DFT results

Y3Mg3IrCuAu (space group P-6), 193Ir Mössbauer spectrum by r²SCAN => isomer shift against Ir metal (Ir) 2.15 mm/s
LaAgO2 (space group R-3m, No. 166) by r²SCAN (remark: without LO-TO splitting) => highest zone-center phonon frequency 575 cm⁻¹